compound & space group & case & theory & remark & result & experimental value \\
\hline
rhombohedral MnSn(BO₃)₂ & R3̄ & - & r2SCAN+U & - & energy above the hull (EAH) 0.0 meV/atom; ρ_calc 4.77 g/cc; E_form (SOC) -2.381 eV per atom & density 4.73 g/cm³ (tusionite, dolomite type, measured specific gravity) \\
tetragonal CsRb₂UF₈ & I4̄m2 & - & r2SCAN+U & - & calculated lowest direct bandgap 1.72 eV; calculated E_g (with SOC) 1.41 eV & - \\
tetragonal InGa₃N₄ & I4̄2m & - & DFT (LDA) & - & volume per atom 12.1 Å³/atom & - \\
NdNiO2 & P4/mmm & - & DFT-HSE06 & 4f levels left out & calculated band gap E_g 0.00 eV & - \\
monoclinic MgMn₅Cl₁₂ & C2/m & - & r2SCAN+U+rVV10 & - & magnetic polarization J 0.14 T & - \\
cubic Zn₈Se₇S & F4̄3m & S monovacancy, under the most favorable growth conditions for the defect & r2SCAN with HSE06 band edges & - & formation energy in the +2 charge state with the Fermi level at the valence band maximum -0.71 eV; formation energy in the +1 charge state with the Fermi level at the valence band maximum 1.19 eV; formation energy in the 0 charge state with the Fermi level at the valence band maximum 2.15 eV & - \\
orthorhombic La₄Al₃Sn & Pmm2 & - & DFT-r2SCAN & - & total DOS at the Fermi energy calculated with SOC 0.64 per eV per atom & - \\
monoclinic TaNb₅Te₁₂ & C2/m & - & r2SCAN+rVV10 & - & density of states at the Fermi level 0.57 per eV per atom & - \\
monoclinic LaMgMnSnO₆ & Pc & - & r2SCAN+U & - & elastic constant C46 -1.9 GPa & - \\
tetragonal MnIn₂ & P4/mmm & - & optPBE-vdW & - & calculated band gap E_g 0.00 eV & - \\
orthorhombic LuCd₃ & Cmcm & - & DFT-r2SCAN & - & E_form -0.25 eV per atom & - \\
orthorhombic HfRhIrCu & Pmmm & - & DFT-r2SCAN & - & elastic constant C44 126 GPa; elastic constant C55 128 GPa; elastic constant C66 116 GPa & - \\
Ti2NbGe & P4/mmm & - & DFT-r2SCAN & - & Ti-3d N(E_F) per eV per Ti atom 0.75; Nb-4d N(E_F) per eV per Nb atom 0.64; Ge-4s N(E_F) per eV per Ge atom 0.007; Ge-4p N(E_F) per eV per Ge atom 0.11 & - \\
NbP3O9 & Cc & - & DFT-r2SCAN & - & magnetic moment at the Nb site 1.03 Bohr magnetons & - \\
maricite-type AgMgVO₄ & - & Mg-on-Ag antisite & r2SCAN with HSE06 band edges & further charges may be stable & (0/+1) donor level above the valence band 3.00 eV & - \\
orthorhombic Ra(OH)Cl & Pnma & - & DFT-r2SCAN & - & magnitude of C_Q(Cl) 2.15 MHz; maximum chlorine nuclear quadrupole resonance (NQR) frequency 1.10 MHz & - \\
NdPd3S4 & Pm-3n & - & DFT-r2SCAN & - & average net Bader charge per Nd atom 1.99 e; average net Bader charge per Pd atom 0.30 e; average net Bader charge per S atom -0.72 e & - \\
monoclinic SnVF₄ & C2/c & - & r2SCAN+U & - & volume per atom 14.6 Å³/atom & - \\
monoclinic Ag₄P₂S₇ & C2/c & As replacing S, 4e site (0, -0.0, 0.25) & r2SCAN with HSE06 band edges & - & number of unpaired electrons (q = +1) 0.00; number of unpaired electrons (q = 0) 1; number of unpaired electrons (q = -1) 0.00 & - \\
rhombohedral Ti₂W₅ & R3̄m & - & DFT-r2SCAN & metallic, and in good metals electrons carry most of the heat & κ_el at 300 K from the Wiedemann–Franz relation 57 W m⁻¹ K⁻¹; bulk-to-shear modulus ratio 2.70; longitudinal speed of sound 4.94 km/s; sound velocity v_T (shear mode) 2.46 km/s; Debye velocity 2.76 km/s; characteristic Debye temperature Θ 327 K; minimum phonon thermal conductivity 0.87 W m⁻¹ K⁻¹ & - \\
trigonal Ga₃Se₂S & P3m1 & under 4 GPa pressure & r2SCAN+D3(BJ) & - & volume per atom 21.4 Å³/atom & - \\
orthorhombic ScRuSb & Pnma & - & DFT-r2SCAN & - & volume per atom 19.1 Å³/atom & - \\
tetragonal HfZrIr₂As₂ & P4̄m2 & - & DFT-PBEsol & - & wavenumber of the lowest-lying optical phonon at the Brillouin zone centre (negative if imaginary) 104.9 cm⁻¹ & - \\
rhombohedral Ba₂LaSbO₆ & R3̄ & Sb-on-La antisite, under the most favorable growth conditions for the defect & r2SCAN with HSE06 band edges & - & defect formation energy E^f for a mid-gap Fermi level 0.68 eV & - \\